First-principles data

At the r²SCAN level, TbNi₄Au (space group F4̄3m, no. 216) shows a Curie point with 4f moments omitted of 139 K, a magnetic ordering temperature in the mean-field approximation with 4f moments omitted of 229 K, a Weiss temperature neglecting the 4f magnetic moments of 229 K and a magnon band width of 528 meV.
According to r2SCAN+U, Sr₂HoMoO₆ (space group P2₁/c, no. 14) has a Curie point with 4f moments omitted of 15 K, a magnetic ordering temperature in the mean-field approximation with 4f moments omitted of 22 K, a Weiss temperature neglecting the 4f magnetic moments of 22 K, a magnon band width of 29 meV, a spin-wave stiffness of 40 meV Å² and a micromagnetic exchange stiffness of 0.11 pJ/m.